First-principles data

Task: estimate the r2SCAN result for La2Cu4AlSn3 (P-4m2).
Answer: unscreened Drude plasma frequency ħω_p 4.53 eV, minimum principal-axis bare plasma energy ħω_p,min 3.70 eV, first (lowest) plasmon energy 13.34 eV, solar absorptance of an opaque sample 44 %, visible light transmittance of a 10 nm film 26 % and width of the hyperbolic region 0.00 eV

Q: What does r2SCAN give for tetragonal Sr2Pt4P3 (No. 119)?
A: The unscreened Drude plasma frequency ħω_p is 3.02 eV, the minimum principal-axis bare plasma energy ħω_p,min is 1.71 eV, the solar absorptance of an opaque sample is 51 %, the visible light transmittance of a 10 nm film is 35 % and the mean ε2 over 800–2500 nm (interband only, no Drude term) is 21.